Ru3La2 [Fdd2, No. 43] by DFT-r2SCAN -> formation energy -0.17 eV atom⁻¹
Al2Ga2Mg7 [P-1, No. 2] by DFT-r2SCAN -> L* value 91, a* 0.00, yellowness (b*) -1, C*_ab 1
wurtzite aluminum nitride [P6_3mc, No. 186], Ti on the Al site paired with Sc on the Al site by PBE0 -> binding energy (> 0 is attractive) for (Sc_Al–Ti_Al)⁺ formed from Sc_Al⁰ + Ti_Al⁺ 0.07 eV, binding energy (> 0 is attractive) for (Sc_Al–Ti_Al)⁰ formed from Sc_Al⁰ + Ti_Al⁰ 0.09 eV, binding energy (> 0 is attractive) for (Sc_Al–Ti_Al)⁻ formed from Sc_Al⁰ + Ti_Al⁻ 0.24 eV
chalcopyrite magnesium silicon arsenide [I-42d, No. 122] by DFT-HSE06 -> maximum directional lattice thermal conductivity κ_lat at room temperature with the HSE06 hybrid functional 19.98 W/(m·K)
Na2MnTiF8 [Cmmm] by r2SCAN+U -> distance to the convex hull 54 meV atom⁻¹, density 3.08 g/cc
AgCa2Sb [Fm-3m, No. 225] by PET-MAD-S 1.6+D3(BJ) (machine-learned potential) -> G_VRH 24.13 GPa, VRH Young's modulus 60.85 GPa, stiffness matrix element C11 75.36 GPa, stiffness matrix element C12 25.88 GPa, stiffness matrix element C44 23.74 GPa, ν_VRH 0.261
BiTi2Sc2Sb [I4mm, No. 107] by DFT-r2SCAN -> Sc-3d N(E_F) per eV per Sc atom 0.90, Ti-3d N(E_F) per eV per Ti atom 0.83, Bi-6s N(E_F) per eV per Bi atom 0.002, Bi-6p N(E_F) per eV per Bi atom 0.055, Sb-5s N(E_F) per eV per Sb atom 0.002, Sb-5p N(E_F) per eV per Sb atom 0.054
Hf4GaGe [I422] by PBEsol with spin–orbit coupling -> ħω_ph at 50% of cumulative ρ(77 K) 12 meV
Pt3I8 [P4_12_12, No. 92] by r2SCAN+rVV10 -> formation energy -0.18 eV atom⁻¹
barium metasilicate [P2_12_12_1, No. 19], evaluated at temperature T = 300 K by DFT-r2SCAN -> median group velocity of heat-carrying phonons 2.3 km/s
spinel zinc gallate by the study of doping limits (r2SCAN, against HSE06's band edges) -> n-type dopability limit below the conduction-band minimum (CBM) -0.42 eV, Fermi-level limit for hole doping, measured upward from the top of the valence band 2.05 eV
LiCeEuSe3 [Cmcm] by DFT-HSE06 -> theoretical direct gap E_g^dir 1.46 eV
SnCu2O2 [C2/c, No. 15] by DFT-HSE06 -> theoretical band-gap energy 1.34 eV
pyrochlore lutetium pyrogermanate [Fd-3m, No. 227] by r2SCAN+U -> bulk modulus K 226 GPa
Sc2Sr3O6 [I4/mmm, No. 139], F on the O site, 8g (0, 0.5, 0.08), in the defect's most favourable growth limit by r2SCAN with HSE06 band edges (remark: further charges may be stable) -> charge-state +1 formation energy (E_F at the VB maximum) -3.14 eV
Ag6Ge2O7 [P2_1, No. 4] by DFT-HSE06 -> theoretical direct gap E_g^dir 1.31 eV, theoretical E_g^SOC 1.13 eV
SnMgTeO6 [P321, No. 150], mobile holes (h⁺) by HSE06 with spin–orbit coupling (remark: The holes are so heavy that they may hop rather than move in bands, which the calculation assumes) -> S (900 K, doping 1e+18 cm⁻³) 885 μV K⁻¹, S (900 K, doping 1e+19 cm⁻³) 687 μV K⁻¹, S (900 K, doping 1e+20 cm⁻³) 489 μV K⁻¹, S (900 K, doping 1e+21 cm⁻³) 290 μV K⁻¹
pyroxene-type iron metagermanate by r2SCAN+U -> shear elastic modulus 53 GPa, tensile modulus 139 GPa
Au8Mn [I4/mmm, No. 139] by DFT-r2SCAN -> Mn-3d N(E_F) per eV per Mn atom 0.29, Au-5d N(E_F) per eV per Au atom 0.099
orthorhombic GaScSr2O5 by DFT-r2SCAN -> κ_lat along the a axis at room temperature from the phonon Boltzmann equation in r2SCAN 3.04 W/(m·K), lattice thermal conductivity along the b axis at room temperature (BTE, r2SCAN) 3.16 W/(m·K), c-axis phonon thermal conductivity κ_ph at room temperature (Boltzmann transport equation, r²SCAN meta-GGA) 3.18 W/(m·K), phonon mean free path at 50% cumulative lattice thermal conductivity at room temperature (BTE, r2SCAN) 31.1 nm, κ_L (avg., isotopically pure, 300 K, r2SCAN-BTE) 3.13 W/(m·K), four-phonon contribution to the total scattering rate of heat-carrying phonons at room temperature (BTE, r2SCAN) 10.1 %
thallium chromate [C2/m, No. 12] by DFT-r2SCAN -> formation energy -1.54 eV atom⁻¹ [measured: Tl2CrO4 (Pnma): formation enthalpy = -225.8 kcal/mol (298 K)]
NiTaAs2 [P-3m1, No. 164] by DFT-r2SCAN -> formation energy -0.45 eV atom⁻¹
InAgSeS [I2_12_12_1, No. 24] by r2SCAN+rVV10 shifted to the HSE06 gap -> theoretical optical absorption onset relative to E_g 0.10 eV, photon energy at which the direct absorption coefficient reaches 10 μm⁻¹ 2.61 eV, direct optical absorption coefficient α at λ = 589 nm 6.8 per μm, ideal solar cell efficiency for a 0.5 μm thick absorber with direct absorption only 30.3 %
Zn6Eu11As12 [C2/m, No. 12] by r2SCAN+rVV10 -> resistivity–mean free path product along the worst axis 277 ×10⁻¹⁶ Ω m², transport spin polarization 19 %